Calculated properties

According to PBEsol+DMFT, tetragonal CrFe2Ru in I-4m2, #119 has an electronic heat capacity coefficient γ of 26.904 mJ/(mol K²).
According to DFT-r2SCAN, wurtzite gallium monophosphide (GaP) in P6_3mc, #186 has an isochoric heat capacity (50 K) of 9.0 J/(mol K), an isochoric heat capacity (100 K) of 21.8 J/(mol K), an isochoric heat capacity (200 K) of 37.4 J/(mol K), an isochoric heat capacity (298 K) of 43.4 J/(mol K), an isochoric heat capacity (600 K) of 48.2 J/(mol K) and an isochoric heat capacity (1000 K) of 49.2 J/(mol K). Experiment gives GaP (zincblende, F-43m) a heat capacity of 43.903 J/(mol K) (300 K).
At the a learned potential, harmonic, on a structure that the potential relaxed and DFT didn't level, trigonal TiNb2Te6 in P-31m, #162 shows a ratio of the lowest phonon gap's upper edge to its lower (1 if there is no gap) by a learned potential of 1.12, a zero-point energy by a learned potential of 24.3 meV per atom and a vibrational entropy at 298 K by a learned potential of 360.9 J/(mol K).
At the PBEsol+DMFT level, A15 V3Au in Pm-3n (+2% uniaxial strain along [110], other dimensions held) shows an electronic heat capacity coefficient γ of 39.576 mJ/(mol K²).